First-principles data

GaNaSe$_{2}$ (I$\bar{4}$2d)
functional: r²SCAN+rVV10
density: 4.04 g/cc
energy relative to competing phases: 9 meV per atom
E$_{coh}$: 3.39 eV per atom

Br$_{5}$ClRb$_{2}$Sn (Cm)
functional: HSE06
calculated smallest valence-to-conduction band separation at the same k-point: 2.46 eV